Calculated properties

Q: What does r2SCAN meta-GGA give for chalcopyrite CuGaS2 (space group #122)?
A: The unit cell volume is 297.0 Å³, the number of formula units Z is 4 and the volume per atom is 18.56 Å³.